Computed values

IrPt4 (space group I4/m)
functional: HSE06
unit-cell volume: 148.8 Å³
number of formula units Z: 2

Sr3Nb5O15 (space group C2/m)
functional: r2SCAN
volume of the conventional unit cell: 627.4 Å³
number of formula units Z: 2

HfTi2ZrN4 (space group P4mm, #99)
functional: PBE
unit-cell volume: 87.24 Å³
number of atoms in the cell: 8

SnTiZr (space group P-62m, #189)
functional: r2SCAN
unit cell volume: 187.9 Å³
number of formula units Z: 3

ZnInGaS4 (space group I-4)
functional: r²SCAN+D3(BJ)
volume of the conventional unit cell (14 atoms): 307.4 Å³
volume per atom: 21.96 Å³

Pb3HgSe3Te (space group R3m, #160)
functional: LDA
volume of the unit cell (hexagonal axes, 24 atoms): 704.1 Å³

NpBaCsBr6 (space group P-31c, #163)
functional: r²SCAN+U
cell volume V (18 atoms): 850.1 Å³
volume per atom: 47.23 Å³

GaPd2 (space group P-1, #2)
functional: r²SCAN+D3(BJ)
volume of the conventional unit cell: 86.61 Å³
number of formula units Z: 2
volume per atom: 14.44 Å³

Ce2Rh6H (space group Fm-3m)
functional: r2SCAN
unit cell volume: 532.8 Å³
number of formula units Z: 4
volume per atom: 14.80 Å³

Bi2FePdO6 (space group Pc)
functional: r²SCAN+U+rVV10
unit-cell volume: 253.0 Å³
number of atoms in the cell: 20
volume per atom: 12.65 Å³

TiHfN2 (space group R3m, #160)
functional: rVV10
unit-cell volume (hexagonal axes): 164.2 Å³
number of formula units Z: 3

Ni2YSb2 (space group P4/nmm, #129)
functional: r²SCAN+rVV10
unit cell volume: 189.6 Å³
number of formula units Z: 2

Mg2BaSb2 (space group P-3m1, #164)
functional: r²SCAN+rVV10
volume of the conventional unit cell: 160.7 Å³
number of formula units Z: 1

BiTeF (space group P3m1, #156)
functional: r²SCAN+rVV10
volume of the unit cell (3 atoms): 74.10 Å³
volume per atom: 24.70 Å³

KNaTlAlF6 (space group F-43m)
functional: r2SCAN
cell volume: 552.8 Å³
number of atoms in the cell: 40

C8H4N2Se2 (space group P2_1/c, #14)
functional: rVV10
unit cell volume (32 atoms): 392.5 Å³

WGeV (space group I4mm, #107)
functional: PBEsol
unit cell volume (Z = 2): 85.38 Å³

KGdCoO3 (space group Cmcm)
functional: r²SCAN+U
unit cell volume (Z = 4): 399.6 Å³

GaMnLiAs2 (space group P-4m2, #115)
functional: r2SCAN
unit cell volume: 105.5 Å³
number of atoms in the cell: 5
volume per atom: 21.09 Å³

Be4Te3Se (space group P-4m2)
functional: HSE06
conventional cell volume: 167.5 Å³
number of formula units Z: 1

BST50 (space group Fm-3m, #225)
functional: r2SCAN
cell volume V: 495.7 Å³
number of atoms in the cell: 40

AlIrCa2O6 (space group C2/m, #12)
functional: PBEsol
remark: doubtful
volume of the unit cell (20 atoms): 215.0 Å³

CuCdSe2O6 (space group P2_1/c, #14)
functional: r²SCAN+rVV10
volume of the conventional unit cell: 554.8 Å³
number of formula units Z: 4

AlCd2AgS4 (space group I-42m, #121)
functional: r²SCAN+rVV10
cell volume: 367.2 Å³
number of formula units Z: 2

MoSi2-type Al2Os
functional: r2SCAN
cell volume V (6 atoms): 82.70 Å³
volume per atom: 13.78 Å³

W2MoTi3Se12 (space group P-62m, #189)
functional: GFN1-xTB (tight binding)
unit-cell volume: 343.6 Å³
number of atoms in the cell: 18
volume per atom: 19.09 Å³

GaIn2As3 (space group C2/m, #12)
functional: r2SCAN
cell volume (Z = 4): 544.1 Å³

AgLi2O2 (space group Immm, #71)
functional: r2SCAN
unit-cell volume (Z = 2): 110.9 Å³

calcium stannate (space group R3c, #161)
functional: PBEsol
unit cell volume (hexagonal axes): 379.9 Å³
number of atoms in the cell: 30

Mn2UC (space group P4/nmm, #129)
functional: r²SCAN+rVV10
volume of the unit cell: 123.0 Å³
number of atoms in the cell: 8
volume per atom: 15.38 Å³

half-Heusler BiNiSc (space group F-43m, #216)
functional: PBEsol+U
cell volume V (Z = 4): 229.1 Å³
volume per atom: 19.09 Å³

Ca2GeAl (space group Cmcm, #63)
functional: LDA
unit cell volume: 356.6 Å³
number of atoms in the cell: 16
volume per atom: 22.28 Å³